When Sr<sub>2</sub>CdP<sub>2</sub> (strontium cadmium phosphide) (space group Cmc2<sub>1</sub>) (carriers: both) is calculated with HSE06, the HSE06 hole complexity factor is 1.3, the assured N<sub>v</sub>*K* for holes (HSE06) is 1.3, the minimum vertical separation between the two highest valence bands near the VBM (HSE06) is 0.09 eV and the larger of the average electron and hole effective masses in HSE06 is 0.56 m0.
We ran HSE06 on ZrNH (space group F-43m) and found that its HSE06 hole complexity factor is 12.8, its hole mass m<sub>h</sub> along the lowest-mass direction with the HSE06 hybrid functional is 0.88 m0, its maximum effective mass of holes over all directions with the HSE06 hybrid functional is 0.88 m0, its assured N<sub>v</sub>*K* for holes (HSE06) is 12.8 and its assured HSE06 hole DOS effective mass is 4.83 m0.